Crystal; Space group; System; Method; Remark; Result
wurtzite BeO; P63mc; B on Be's site next to Li on Be's site; PBE0; "some electrons of B_Be–Li_Be(-4) may be the host's own; B_Be–Li_Be(-4) may not be converged"; pairing energy (B_Be′′′ + Li_Be′ ⇌ (B_Be–Li_Be)′′′′, isolated defects minus complex) -1.40 eV
β-gallium oxide; -; carbon substitutional on oxygen neighboring a fluorine substitutional on oxygen; DFT-r2SCAN; C_O–F_O(+5) may not be converged; pairing energy (C_O•••• + F_O• ⇌ (C_O–F_O)•••••, isolated defects minus complex) -1.14 eV
wurtzite gallium nitride; P63mc; fluorine substitutional on nitrogen neighboring a sulfur substitutional on nitrogen; DFT-HSE06; -; "pairing energy (F_N•• + S_N• ⇌ (F_N–S_N)•••, isolated defects minus complex) -0.87 eV; pairing energy (F_N× + S_N• ⇌ (F_N–S_N)•, isolated defects minus complex) 0.85 eV"
bixbyite indium oxide; -; silicon substitutional on indium neighboring a zinc substitutional on indium; PBE0; -; "pairing energy (Si_In• + Zn_In× ⇌ (Si_In–Zn_In)•, isolated defects minus complex) 0.76 eV; pairing energy (Si_In• + Zn_In′ ⇌ (Si_In–Zn_In)×, isolated defects minus complex) 0.61 eV"
zinc blende ZnTe; -; chlorine substitutional on tellurium neighboring the tellurium vacancy; DFT-HSE06; "the host may rearrange around Cl_Te–v_Te(-1); the host may rearrange around Cl_Te(-1); v_Te can rearrange into a lower defect"; pairing energy (EF at the CBM, isolated defects minus complex) 1.27 eV
hafnium oxide; Pca21; titanium substitutional on hafnium neighboring the oxygen vacancy; PBE0; -; "pairing energy (Ti_Hf× + V_O•• ⇌ (Ti_Hf–V_O)••, isolated defects minus complex) 0.69 eV; pairing energy (Ti_Hf′ + V_O•• ⇌ (Ti_Hf–V_O)•, isolated defects minus complex) 1.03 eV; pairing energy (Ti_Hf′ + V_O× ⇌ (Ti_Hf–V_O)′, isolated defects minus complex) 0.20 eV; pairing energy (Ti_Hf′′ + V_O× ⇌ (Ti_Hf–V_O)′′, isolated defects minus complex) 0.25 eV; pairing energy (Ti_Hf′′ + V_O′′ ⇌ (Ti_Hf–V_O)′′′′, isolated defects minus complex) -0.11 eV"
zinc blende gallium arsenide; F-43m; oxygen substitutional on arsenic neighboring a tin substitutional on gallium; DFT-r2SCAN; -; pairing energy (O_As• + Sn_Ga• ⇌ (O_As–Sn_Ga)••, isolated defects minus complex) -0.29 eV
HZO; Pc; fluorine substitutional on oxygen neighboring a silicon substitutional on hafnium, an ordered alloy; DFT-r2SCAN; "some electrons of F_O–Si_Hf(-2) may be the host's own; some electrons of Si_Hf(-2) may be the host's own"; pairing energy (F_O× + Si_Hf′′ ⇌ (F_O–Si_Hf)′′, isolated defects minus complex) 0.88 eV
monoclinic zirconia; P21/c; silicon substitutional on zirconium neighboring a titanium substitutional on zirconium; PBE0; "some electrons of Si_Zr–Ti_Zr(-3) may be the host's own; some electrons of Si_Zr(-2) may be the host's own"; pairing energy (Si_Zr′′ + Ti_Zr′ ⇌ (Si_Zr–Ti_Zr)′′′, isolated defects minus complex) -0.06 eV
alpha-quartz GeO2; P3121; Si on Ge's site next to Y on Ge's site; DFT-r2SCAN; "Si_Ge–Y_Ge can rearrange into a lower defect; Y_Ge can rearrange into a lower defect"; "pairing energy (Si_Ge× + Y_Ge× ⇌ (Si_Ge–Y_Ge)×, isolated defects minus complex) 0.10 eV; pairing energy (Si_Ge× + Y_Ge′ ⇌ (Si_Ge–Y_Ge)′, isolated defects minus complex) 0.06 eV"
diamond cubic silicon; -; substitutional sulfur atom neighboring the nitrogen interstitial; DFT-HSE06; -; "pairing energy (EF at the VBM, isolated defects minus complex) 0.82 eV; pairing energy (EF at midgap, isolated defects minus complex) 1.86 eV; pairing energy (EF at the CBM, isolated defects minus complex) 1.39 eV; pairing energy (neutral pair from neutral constituents, isolated defects minus complex) 1.67 eV"
corundum (alumina); -; carbon substitutional on aluminum neighboring a carbon substitutional on aluminum; DFT-r2SCAN; -; "pairing energy (C_Al•• + C_Al•• ⇌ (C_Al–C_Al)••••, isolated defects minus complex) 0.52 eV; pairing energy (C_Al• + C_Al•• ⇌ (C_Al–C_Al)•••, isolated defects minus complex) 1.12 eV; pairing energy (C_Al• + C_Al• ⇌ (C_Al–C_Al)••, isolated defects minus complex) 1.45 eV; pairing energy (C_Al′ + C_Al′ ⇌ (C_Al–C_Al)′′, isolated defects minus complex) 4.51 eV"